Calculated properties

crystal & symmetry & functional & width of the photon-energy range with hyperbolic dispersion [eV] & mean imaginary part of the interband dielectric function from 800 to 2500 nm \\
\hline
NbAu4Zn3 & P4/mmm & DFT-r2SCAN & 0.00 & 41 \\
La₆Ag₅Ga & No. 71 & DFT-r2SCAN & 0.00 & 32 \\
ScPd₃Sn₂ & No. 65 & DFT-r2SCAN & 0.00 & 42 \\
AgInSn & P1 & DFT-r2SCAN & 0.00 & 69 \\
kappa-Zr₉Mo₄Co & - & DFT-r2SCAN & 0.00 & 61 \\
Pt2Ge & P4/nmm & DFT-r2SCAN & 0.00 & 39 \\
Ti₂RhAu & No. 123 & DFT-r2SCAN & 0.00 & 50 \\
Mg₄Pd₃Ag & No. 166 & DFT-r2SCAN & 0.00 & 7.6 \\
Zr₅BN₄ & No. 87 & DFT-r2SCAN & 0.00 & 21 \\
YMg₉Cu₂ & No. 141 & DFT-r2SCAN & 0.00 & 63 \\
YZn₉In₂ & No. 166 & DFT-r2SCAN & 0.00 & 84 \\
Hf₄BN₂ & No. 63 & DFT-r2SCAN & 0.00 & 30 \\
Li₄Au₂InAl & No. 115 & DFT-r2SCAN & 0.00 & 23 \\
Mg₄Ag₂In₅ & No. 10 & DFT-r2SCAN & 0.00 & 79 \\
SrAuZn₂Sn & No. 44 & DFT-r2SCAN & 0.00 & 24 \\
AgGaSn & No. 129 & DFT-r2SCAN & 0.00 & 64 \\
IrPtAl₂ & No. 123 & DFT-r2SCAN & 0.00 & 25 \\
Y₂CoPtAl₄ & No. 38 & DFT-r2SCAN & 0.00 & 26 \\
Mg₅Cu₃ & No. 123 & DFT-r2SCAN & 0.00 & 27 \\
Li4Pd3 & I4/mmm & DFT-r2SCAN & 0.00 & 14 \\
Ba2PdPt3Bi4 & P-4m2 & r²SCAN+rVV10 & 0.00 & 29 \\
La₃Mg₃Pt₂In & No. 189 & DFT-r2SCAN & 0.00 & 44 \\
BaCa4Mg & P4/mmm & DFT-r2SCAN & 0.00 & 28 \\
UFe₃B₂ & No. 191 & DFT-r2SCAN & 0.00 & 37 \\